First-principles data

r2SCAN + spin-orbit coupling predicts that AgGaP2S6 (C2) has an undoped conductivity σ divided by scattering time τ at 900 K of 0.0018 ×10¹⁸ per Ω m s.